Simulation summary

Q: What does r²SCAN give for Ge4Ni in P3121?
A: The volume is 16.7 Å^3/atom.